When Li4Mn3TaS8 [R-3m] is calculated with r2SCAN, the site moments (Ta) is 0.07 μB.
When intermetallic YCo₂Zn₃ [No. 74] is calculated with r2SCAN, the site moments (Y) is -0.07 μB and the site moments (Co) is 1.49 μB.
When C₁₀H₁₈Cl₃EuN₂O₅ [No. 2] is calculated with r²SCAN+rVV10, the site moments (Eu) is 6.00 μB.
We ran r²SCAN+U on Y2Co(SO4)2(TeO3)2 [P-1] and found that its site moments (Co) is 2.62 μB.
We ran r2SCAN on HfMnFe [Imma] and found that its site moments (Hf) is -0.63 μB, its site moments (Mn) is 2.55 μB and its site moments (Fe) is 2.07 μB.
When PaP₂O₆F₂ [No. 164] is calculated with r²SCAN+rVV10, the site moments (Pa) is 0.81 μB.
We ran r2SCAN on intermetallic HfNiRh₂ [No. 123] and found that its site moments (Hf) is -0.07 μB, its site moments (Ni) is 0.63 μB and its site moments (Rh) is 0.28 μB.
When intermetallic ScZrCo₂ [No. 225] is calculated with r2SCAN, the site moments (Sc) is -0.30 μB, the site moments (Zr) is -0.32 μB and the site moments (Co) is 1.30 μB.
When La₂NiFeO₆ (lanthanum nickel iron oxide) [No. 12] is calculated with r²SCAN+U, the site moments (Ni) is 1.48 μB and the site moments (Fe) is 3.73 μB.
When NaCrU₂O₈ (sodium chromium uranium oxide) [No. 65] is calculated with r²SCAN+U, the site moments (Cr) is 2.45 μB and the site moments (U) is 0.04 μB.
When CrTi2Se6 [C2/m] is calculated with r²SCAN+rVV10, the site moments (Cr) is 2.69 μB and the site moments (Ti) is 0.06 μB.
When FeNiGe [P21/m] is calculated with r2SCAN, the site moments (Fe) is 2.69 μB, the site moments (Ni) is 0.20 μB and the site moments (Ge) is -0.04 μB.